First-principles data

Crystal; Symmetry; Case; Method; Computed electronic band gap [eV]
monoclinic Na4Y2ScInS8; C2/m; +1% biaxial strain in the (100) plane; DFT-HSE06; 2.19
tetragonal MoGaAl; I4_1/amd; -; DFT-HSE06; 0.00
rhombohedral GaBP2; R3m; on the lattice of GaBAs2; DFT-HSE06; 1.58
C6H4F8N2O6; P-1; +0.8% biaxial strain in the (100) plane; GW (G0W0 from HSE06); 9.69